BaEuCu2Se2F2 (P4mm) by r²SCAN -> effective mass of electrons 0.32 m0
PbS (Cmcm) by rVV10 (remark: doubtful) -> effective mass of electrons 0.18 m0 [measured: PbS (halite, Fm-3m): electron mass 0.16 m_e]